| Crystal | Symmetry | System | Method | Remark | Result |
|---|---|---|---|---|---|
| double perovskite Ca3TeO6 | - | - | DFT (r2SCAN) | - | mean on site force constant (Ca) 138 N/m; mean on site force constant (Te) 763 N/m; mean on site force constant (O) 204 N/m |
| Ti4GeC2As | P-6m2 | - | DFT (r2SCAN) | metallic, and in good metals electrons carry most of the heat | bulk over shear modulus 1.50; longitudinal sound speed 7.56 km/s; transverse sound speed 4.49 km/s; mean sound speed 4.97 km/s; Debye temperature 624 K; minimum lattice thermal conductivity 1.6 W/(m K) |
| HfSnS3 | Pnma, orthorhombic | - | DD-r2SCANH with spin-orbit coupling | - | calculated band gap 1.57 eV |
| CsCaLaBr6 | P312 | - | DFT (PBEsol) | without LO-TO splitting | top optical phonon 208 cm-1 |
| AgGeSbO5 | C2/c, monoclinic | aluminum on the germanium site | r2SCAN with HSE06 band edges | further charges may be stable | zero phonon line (electron capture at charge 0) 0.99 eV; relaxation energy (electron capture at charge 0) 0.75 eV; mean phonon energy (electron capture at charge 0) 58 meV; lower bound on the Huang Rhys factor (electron capture at charge 0) 13.1; classical barrier to nonradiative capture (electron capture at charge 0) 0.02 eV |
| Na4LiI5 | R-3m | +2% biaxial strain in the (11-20) plane, other dimensions held | hybrid DFT (HSE06) | - | calculated band gap 4.56 eV |
| CdI2-type ZrSe2 | - | temperature: 900, bands: hse06, carriers: electrons, doping: 19 | AMSET without the carriers' screening of phonons (r2SCAN's bands fitted to HSE06's, with spin-orbit coupling) | - | Seebeck coefficient with 10¹⁹ electrons per cm³ at 900 K by AMSET -439 μV/K; peak power factor with electrons at 900 K by AMSET along the best axis 43.1 μW/(cm K²); ratio of the best axis's peak power factor with electrons at 900 K by AMSET to the worst axis's at that doping 23.7 |
| RbLiRhF6 | P312, trigonal | - | DFT (PBEsol) | - | bulk modulus 27 GPa |
| Sc4Pd2AgZn | R-3m | - | DFT (r2SCAN) | - | interband ε2 (0.5 eV) 71; interband ε2 (0.75 eV) 18; interband ε2 (1 eV) 9.1; interband ε2 (1.25 eV) 5.7; interband ε2 (1.5 eV) 6.9; interband ε2 (2 eV) 5.1 |
| Tl2ScF5 | C2/c, monoclinic | - | DFT (r2SCAN) | - | field gradient Vzz (Tl) -4.96 ×10²¹ V/m²; field gradient's asymmetry (Tl) 0.95; field gradient Vzz (Sc) 3.54 ×10²¹ V/m²; field gradient's asymmetry (Sc) 0.43; quadrupole coupling size (Sc) 18.8 MHz; highest NQR line (Sc) 3.96 MHz |
| B4C | Cm, monoclinic | holes in the valence band | HSE06 + spin-orbit coupling | - | highest power factor over relaxation time (with a coefficient of at least 100 microvolt per K, 300 K) 3.7 ×10¹⁰ W/(m K² s); highest power factor over relaxation time (with a coefficient of at least 100 microvolt per K, 600 K) 31 ×10¹⁰ W/(m K² s) |
| Mn6Ga29 | P-1, triclinic | neutral gallium vacancy, site 2i at 0.05 0.9 0.02, Ga-rich | DFT (r2SCAN) | - | unrelaxed formation energy 0.92 eV; change of net moment 0.1 μB |